Simulation summary

[PET-OMat-S (machine-learned potential)] Ru3PtPdNi7 (Fmmm): conventional cell volume = 1191 Å³, number of atoms in the cell = 96